Computed values

Q: What does DFT (r2SCAN) give for wolframite-type MgMoO4 in P2/c?
A: The conventional cell volume is 130.6 Å³ and the number of atoms in the cell is 12.